Computed values

With r2SCAN+rVV10, we obtain for NbOBr₃ in P-42₁m, no. 113 (300 K) a median v_g of heat-carrying phonons along the direction of lowest κ of 1.1 km s⁻¹ and a median τ of heat-carrying phonons along the direction of lowest κ of 7.7 ps.
Calculations on Nb₄AlC₃ in P6₃/mmc, no. 194 (600 K) with DFT (r2SCAN) yield a median v_g of heat-carrying phonons along the κ_max direction of 2.0 km s⁻¹ and a median lifetime of heat-carrying phonons along the direction of highest thermal conductivity of 13 ps.
Calculations on benitoite-type BaSi₄O₉ (600 K) with DFT (r2SCAN) yield a median v_g of heat-carrying phonons along the direction of lowest κ of 2.1 km s⁻¹ and a median τ of heat-carrying phonons along the direction of lowest κ of 3.2 ps.
Calculations on InTe in R3m (at 600 K) with r2SCAN+rVV10 yield a median v_g of heat-carrying phonons along the direction of lowest κ of 0.80 km s⁻¹ and a median τ of heat-carrying phonons along the direction of lowest κ of 35 ps.
Calculations on KBaB₅O₉ in P2₁/c, no. 14 (600 K) with DFT (r2SCAN) yield a median v_g of heat-carrying phonons along the κ_max direction of 1.7 km s⁻¹ and a median lifetime of heat-carrying phonons along the direction of highest thermal conductivity of 1.5 ps.
Calculations on 3R-MoS₂ (300 K) with r2SCAN+rVV10 yield a median v_g of heat-carrying phonons along the κ_max direction of 3.3 km s⁻¹ and a median lifetime of heat-carrying phonons along the direction of highest thermal conductivity of 29 ps.
Calculations on CaTaAsO₆ in P-31c, no. 163 (300 K) with DFT (r2SCAN) yield a median v_g of heat-carrying phonons along the κ_max direction of 2.2 km s⁻¹ and a median lifetime of heat-carrying phonons along the direction of highest thermal conductivity of 9.6 ps.